{"formula": "Ag₂HgSCl₂", "sg": "Cmc2₁", "xc": "r²SCAN+rVV10", "E_f [eV atom⁻¹]": -0.52}
{"formula": "CuCdAlS3", "sg": "Cm", "xc": "r²SCAN with spin–orbit coupling", "remark": "The undoped crystal's own electrons and holes change the coefficient by 10 μV/K or more up to 10¹⁸ per cm³ at 900 K, and the second set's often at heavier doping and lower temperature too. Those values hang on the gap, and on giving electrons and holes the same relaxation time. r2SCAN usually makes a gap too narrow. HSE06 gives these bands a gap of 1.93 eV", "intrinsic S(600 K) along the σ_max axis [μV K⁻¹]": -219, "intrinsic S(900 K) along the σ_max axis [μV K⁻¹]": -144, "Seebeck coefficient α without doping (second most conductive axis, T = 600 K) [μV K⁻¹]": -795, "Seebeck coefficient α without doping (second most conductive axis, T = 900 K) [μV K⁻¹]": -564, "undoped Seebeck coefficient along the third-best conducting direction at 600 K [μV K⁻¹]": -916, "undoped Seebeck coefficient along the third-best conducting direction at 900 K [μV K⁻¹]": -627}